Calculated properties

[DFT (r2SCAN)] La4CoZn (P-1): net spin moment = 0.08 μ_B/atom